First-principles data

1. Co₂LiSe₂ [I4/mmm]: r2SCAN volume of the unit cell (10 atoms) 179.9 Å³, volume per atom 17.99 Å³
2. Sc4Au6CuAg [I4mm]: PBEsol volume of the unit cell 419.9 Å³, number of formula units Z 2, volume per atom 17.49 Å³
3. Si₂O₃(OH)₂·3H₂O [P1]: r2SCAN+rVV10 volume of the unit cell (Z = 1) 196.0 Å³
4. Ti₃GeO₈ [P4̄m2]: r2SCAN volume of the unit cell (Z = 1) 280.4 Å³
5. ordered Ge₀.₅Si₀.₅O₂ [P6̄m2]: SevenNet-0+D3(BJ) (machine-learned potential) volume of the unit cell 228.2 Å³, number of atoms in the cell 12, volume per atom 19.02 Å³
6. nickel monoboride [Pnma]: PBEsol volume of the unit cell (8 atoms) 62.92 Å³
7. Ruddlesden-Popper Sr3Fe2O6 [I4/mmm]: r2SCAN volume of the unit cell (22 atoms) 301.6 Å³
8. triiron nitride [P6₃22]: MACE-MPA-0 (machine-learned potential) volume of the unit cell (8 atoms) 81.86 Å³
9. fluorite-type yttrium dihydride: r2SCAN+SOC volume of the unit cell (Z = 4) 140.7 Å³, volume per atom 11.72 Å³
10. Sc2Ni3Al9 [C2/c]: r2SCAN volume of the unit cell (Z = 4) 831.0 Å³, volume per atom 14.84 Å³
11. LiAgCuCl4 [Imma]: r2SCAN volume of the unit cell (Z = 4) 591.4 Å³, volume per atom 21.12 Å³
12. Ir3Sn4 [R-3m]: r2SCAN volume of the unit cell (hexagonal axes, Z = 3) 428.2 Å³
13. Cd2HgSnS4 [Pmm2]: r2SCAN volume of the unit cell 220.0 Å³, number of atoms in the cell 8
14. tantalum diselenide [Cmce]: rVV10 volume of the unit cell 550.6 Å³, number of formula units Z 8
15. NbTa₄C₅ [I4/mmm]: optB88-vdW volume of the unit cell 225.5 Å³, number of formula units Z 2
16. AlTlCu₂S₄ [I4̄]: HSE06 volume of the unit cell 327.3 Å³, number of formula units Z 2, volume per atom 20.46 Å³